According to r2SCAN, VSi₂O₆ [P-1, triclinic] has a conventional cell volume of 203.2 Å³ and a number of atoms in the cell of 18.
According to MS2, LaGa₂ [P6/mmm, hexagonal] has a conventional cell volume (Z = 1) of 70.31 Å³.
At the r2SCAN level, BaSr₁₅Nb₈O₂₄N₈ [Cm, monoclinic] shows a conventional cell volume of 1669 Å³, a number of formula units Z of 2 and a volume per atom of 14.90 Å³.
At the PBEsol level, Sn₃ZnO₄ [P-1, triclinic] shows a conventional cell volume (16 atoms) of 274.1 Å³ and a volume per atom of 17.13 Å³.
At the PBEsol level, GaAl₂ [P-3m1, trigonal] shows a conventional cell volume of 49.52 Å³ and a number of atoms in the cell of 3.
According to PBEsol, Pb₂ZrSnO₆ [P4/mmm, tetragonal] has a conventional cell volume (Z = 1) of 138.7 Å³ and a volume per atom of 13.87 Å³.
At the rigid-ion Morse (force field) level, cubic SrTiO3 [Pm-3m] shows a conventional cell volume of 60.36 Å³ and a number of formula units Z of 1.
At the r2SCAN level, YSc4AlN6 [P2/m] shows a conventional cell volume of 138.7 Å³, a number of formula units Z of 1 and a volume per atom of 11.56 Å³.
According to r2SCAN+SOC, LiZr₃ [P6₃/mmc, hexagonal] has a conventional cell volume of 170.6 Å³ and a number of formula units Z of 2.
At the PBE level, Al₄NP₂Sb [P-4m2, tetragonal] shows a conventional cell volume of 155.6 Å³ and a number of atoms in the cell of 8.
At the SevenNet-l3i5 (machine-learned potential) level, WC-type MoN [P-6m2] shows a conventional cell volume of 20.58 Å³ and a number of atoms in the cell of 2.
At the PBE level, L21 Fe₂TiSi shows a conventional cell volume of 184.2 Å³ and a number of formula units Z of 4.
According to LDA, Ca₄MgS₅ [Immm, orthorhombic] has a conventional cell volume (20 atoms) of 420.7 Å³.
According to PBEsol+D3, GaBNP [P-6m2, hexagonal] has a conventional cell volume (Z = 1) of 58.89 Å³.
According to r2SCAN, Y₇Si₃ [P6₃mc, hexagonal] has a conventional cell volume of 540.8 Å³ and a number of formula units Z of 2.
At the PBEsol level, chalcopyrite LiGaTe₂ (remark: doubtful) shows a conventional cell volume (16 atoms) of 471.7 Å³.